DFT results

Task: estimate the GGA-PBE result for NbYBe2Si2 [P-3m1].
Answer: unit-cell volume 89.85 Å³ and number of atoms in the cell 6

Q: What does GGA-PBE give for Ni3CuAl2 [P-3m1]?
A: The unit-cell volume is 70.92 Å³, the number of atoms in the cell is 6 and the volume per atom is 11.82 Å³.

Q: What does GGA-PBEsol give for Li2Ba2ZrSe5 [C2/m]?
A: The unit-cell volume (Z = 2) is 508.9 Å³ and the volume per atom is 25.45 Å³.

Task: estimate the r²SCAN result for NiLaSi2 [R-3m].
Answer: unit-cell volume (hexagonal axes, 12 atoms) 218.7 Å³ and volume per atom 18.23 Å³

Task: estimate the rev-vdW-DF2 result for SnY2Se2 [P4/nmm].
Answer: unit-cell volume (Z = 2) 248.7 Å³

Task: estimate the HSE result for CdAg2SiTe4 [I-4].
Answer: unit-cell volume (Z = 2) 507.8 Å³

Q: What does r²SCAN+rVV10 give for TiPtS4 [P2/m]?
A: The unit-cell volume (Z = 1) is 115.7 Å³.

Task: estimate the HSE06+D3(BJ) result for OCl2 [I4_1/amd].
Answer: unit-cell volume (24 atoms) 563.7 Å³

Task: estimate the HSE06+D3 result for Pt2PdS6 [P-31m].
Answer: unit-cell volume 149.6 Å³ and number of atoms in the cell 9

Task: estimate the LDA result for ZnNaRb2F6 [Fm-3m].
Answer: unit-cell volume (40 atoms) 555.0 Å³ and volume per atom 13.88 Å³

Q: What does mBEEF give for Ni2MoP2 [P-3m1]?
A: The unit-cell volume is 63.95 Å³ and the number of formula units Z is 1.

Q: What does r²SCAN give for Ni6MgGe6 [P6/mmm]?
A: The unit-cell volume is 171.5 Å³ and the number of formula units Z is 1.

Task: estimate the PET-OMAD-S (machine-learned potential) result for CuBaAs [P6_3/mmc].
Answer: unit-cell volume (6 atoms) 146.3 Å³ and volume per atom 24.38 Å³

Task: estimate the r²SCAN result for Na2FeO3 [C2].
Answer: unit-cell volume 253.4 Å³ and number of atoms in the cell 24

Q: What does GGA-PBEsol give for CaLi2Si [F-43m]?
A: The unit-cell volume (16 atoms) is 308.4 Å³.

Q: What does HSE give for YPtSn [P63mc]?
A: The unit-cell volume (6 atoms) is 131.8 Å³.

Q: What does r²SCAN give for Co7W [P-6m2]?
A: The unit-cell volume is 88.64 Å³, the number of formula units Z is 1 and the volume per atom is 11.08 Å³.

Q: What does optB88-vdW give for KZnSH [R-3m]?
A: The unit-cell volume (hexagonal axes, Z = 6) is 472.2 Å³.

Task: estimate the HSE result for SnCo2Pt5 [I4/mmm].
Answer: unit-cell volume (Z = 2) 242.6 Å³

Q: What does PET-OMAD-S+D3(BJ) (machine-learned potential) give for CdPSe3 [R-3]?
A: The unit-cell volume (hexagonal axes, 30 atoms) is 674.0 Å³ and the volume per atom is 22.47 Å³.

Task: estimate the MACE-MPA-0 (machine-learned potential) result for InSc2Y2N5 [R3m].
Answer: unit-cell volume (hexagonal axes) 393.0 Å³ and number of atoms in the cell 30

Task: estimate the r²SCAN result for Cs2Na2Mg4SbAs3 [I4mm].
Answer: unit-cell volume 737.8 Å³ and number of formula units Z 2

Q: What does mBEEF give for Al3InP2Sb2 [P-4m2]?
A: The unit-cell volume is 208.0 Å³, the number of formula units Z is 1 and the volume per atom is 26.01 Å³.

Task: estimate the r²SCAN result for W5V6Ti [Immm].
Answer: unit-cell volume 348.2 Å³ and number of atoms in the cell 24

Task: estimate the PBE+D3(BJ) result for MoSnS4 [P2_1/m].
Answer: unit-cell volume 238.7 Å³ and number of formula units Z 2

Q: What does GGA-PBEsol give for PtSrO3 [Cmcm]?
A: The unit-cell volume is 246.6 Å³ and the number of formula units Z is 4.

Task: estimate the mBEEF result for SnLa2Se [P4/mmm].
Answer: unit-cell volume (4 atoms) 127.7 Å³ and volume per atom 31.94 Å³

Task: estimate the r²SCAN result for Ti6O7N3 [Cm].
Answer: unit-cell volume 362.6 Å³ and number of atoms in the cell 32

Q: What does GGA-PBEsol give for TiTa4W5 [P4/mmm]?
A: The unit-cell volume is 163.1 Å³, the number of atoms in the cell is 10 and the volume per atom is 16.31 Å³.

Q: What does GGA-PBE give for fcc Pt?
A: The unit-cell volume is 62.50 Å³, the number of atoms in the cell is 4 and the volume per atom is 15.62 Å³.

Task: estimate the r²SCAN result for Ni12Sc2P7 [P-6].
Answer: unit-cell volume (Z = 1) 246.3 Å³ and volume per atom 11.73 Å³

Task: estimate the GGA-PBEsol result for PtAu [P-6m2].
Answer: unit-cell volume (2 atoms) 39.34 Å³